WC run on cubic CrCl₃ (Pm3̄m) (remark: not the ground state) finished: unit cell volume (Z = 1) = 101.1 Å³
r2SCAN run on tetragonal Li₃AuTl₂ (P4/mmm) finished: unit cell volume (Z = 1) = 110.8 Å³, volume per atom = 18.47 Å³
r2SCANh run on monoclinic MgBiS₂I (C2/m) finished: unit cell volume = 520.3 Å³, number of atoms in the cell = 20
r2SCAN run on trigonal SrIr₂O₆ (P3̄1m) finished: unit cell volume = 126.5 Å³, number of atoms in the cell = 9, volume per atom = 14.05 Å³
r2SCAN run on trigonal MgPbAs₂ (P3m1) finished: unit cell volume = 116.7 Å³, number of atoms in the cell = 4
mBEEF run on orthorhombic Mg₃HgTe₂Se₂ (Cmm2) finished: unit cell volume = 485.9 Å³, number of atoms in the cell = 16, volume per atom = 30.37 Å³
r2SCAN run on orthorhombic HgSiS (Pmn2₁) finished: unit cell volume = 141.1 Å³, number of atoms in the cell = 6, volume per atom = 23.52 Å³
r2SCAN run on cubic NiRuAl₂ (Fm3̄m) finished: unit cell volume = 199.7 Å³, number of formula units Z = 4
PBEsol run on hexagonal ZrSiC₂ (P6₃mc) finished: unit cell volume = 105.6 Å³, number of atoms in the cell = 8, volume per atom = 13.20 Å³
r2SCAN run on rhombohedral Pt₃Li (R3̄m) finished: unit cell volume (hexagonal axes) = 171.3 Å³, number of formula units Z = 3
BEEF-vdW run on hexagonal ZnTe (P6₄22) finished: unit cell volume (Z = 3) = 164.3 Å³
PBEsol run on hexagonal ScAl₂Ga₆ (P6/mmm) finished: unit cell volume (9 atoms) = 153.8 Å³, volume per atom = 17.09 Å³
PBEsol run on hexagonal MgAg₆Al (P6̄m2) finished: unit cell volume = 132.2 Å³, number of formula units Z = 1
r2SCAN+rVV10 run on hexagonal AcCl₃ (P6₃/m) finished: unit cell volume = 228.7 Å³, number of atoms in the cell = 8
HSE06 run on monoclinic RbVOBr₄ (C2) finished: unit cell volume = 468.2 Å³, number of atoms in the cell = 14
r2SCAN run on Pr3Os (Pnma) finished: unit cell volume (Z = 4) = 487.2 Å³
CHGNet 0.3.0 (machine-learned potential) run on ilmenite-type LiAsO₃ finished: unit cell volume (hexagonal axes, 30 atoms) = 302.8 Å³
PBEsol run on tetragonal NbTiSb (P4/nmm) finished: unit cell volume = 110.9 Å³, number of atoms in the cell = 6
MS2 run on Na2In2SiS6 (Cc) finished: unit cell volume (Z = 4) = 1107 Å³
r2SCAN run on orthorhombic HfMnSb (Pnma) finished: unit cell volume (Z = 4) = 229.0 Å³
r2SCAN run on FeCo2Mg4 (I4/mmm) (remark: doubtful: it relaxed to a cell whose proportions differ from the given one's by over 8%) finished: unit cell volume = 240.6 Å³, number of formula units Z = 2
PBEsol run on Au4InSi (C2) finished: unit cell volume = 217.9 Å³, number of formula units Z = 2, volume per atom = 18.16 Å³
LDA run on WCo (P4/mmm) finished: unit cell volume (Z = 1) = 24.88 Å³, volume per atom = 12.44 Å³
r2SCAN run on monoclinic In₃Al₂As₅ (C2/m) finished: unit cell volume (20 atoms) = 421.6 Å³
PBEsol run on MgTaPd6 (P4/mmm) finished: unit cell volume (8 atoms) = 119.3 Å³
PET-OMat-S (machine-learned potential) run on monoclinic MgAgInSe₃ (Cm) finished: unit cell volume = 340.0 Å³, number of atoms in the cell = 12, volume per atom = 28.33 Å³
SevenNet-0 (machine-learned potential) run on rhombohedral CdZn₆S₇ (R3m) finished: unit cell volume (hexagonal axes) = 883.1 Å³, number of formula units Z = 3, volume per atom = 21.03 Å³
BEEF-vdW run on cubic Ti₂MoPd (Fm3̄m) finished: unit cell volume = 251.2 Å³, number of formula units Z = 4
BEEF-vdW run on hexagonal ZrOsGa (P6̄2m) finished: unit cell volume (9 atoms) = 151.1 Å³, volume per atom = 16.79 Å³
r2SCAN run on monoclinic Co₁₅B₁₆As (Cm) finished: unit cell volume (Z = 2) = 499.8 Å³, volume per atom = 7.810 Å³
r2SCAN run on trigonal K₂YO₂ (P3̄m1) finished: unit cell volume (Z = 1) = 110.0 Å³
PBE run on NiFe (Cm) finished: unit cell volume = 181.4 Å³, number of atoms in the cell = 16, volume per atom = 11.34 Å³